Simulation summary

Crystal; Symmetry; Theory; Cell volume (Z = 4) [Å³]
CeO2; I41/amd; GGA-PBE; 219.6